crystal & space group & method & remark & theoretical absorption onset relative to the band gap [eV] & direct absorption edge (α = 10 μm⁻¹) [eV] & direct optical absorption coefficient α at λ = 589 nm [per μm] & ideal solar cell efficiency for a 0.5 μm thick absorber with direct absorption only [%] \\
\hline
Rb3Ho2ErTe6 & C2/m, #12 & r2SCAN+rVV10 shifted to the HSE06 gap & 4f levels left out & 1.00 & 3.02 & 0.00 & 3.1 \\
BaCe2ZnN4 & Cmcm & r2SCAN shifted to the HSE06 gap & - & 0.23 & 2.71 & 0.00 & 12.9 \\
KCuPaSe3 & Cmcm, #63 & r2SCAN+rVV10 shifted to the HSE06 gap & - & 0.09 & 3.72 & 0.00 & 16.0 \\
Pb4Sn2Sb2O13 & Imm2 & r2SCAN shifted to the HSE06 gap & - & 0.67 & 3.94 & 0.00 & 3.5 \\
Ba4HfRu3O12 & R-3m, #166 & r2SCAN shifted to the HSE06 gap & - & 0.07 & 1.48 & 6.6 & 31.0 \\
VBr2Cl & Cmcm, #63 & r2SCAN+U+rVV10 shifted to the HSE06 gap & - & 0.21 & 3.32 & 0.00 & 5.9 \\
RaFeO3 & R3m, #160 & r2SCAN+U shifted to the HSE06 gap & - & 0.05 & 2.26 & 3.4 & 20.8 \\
Ca3Si2As4 & P21/c, #14 & r2SCAN shifted to the HSE06 gap & - & 0.60 & 2.37 & 2.0 & 15.3 \\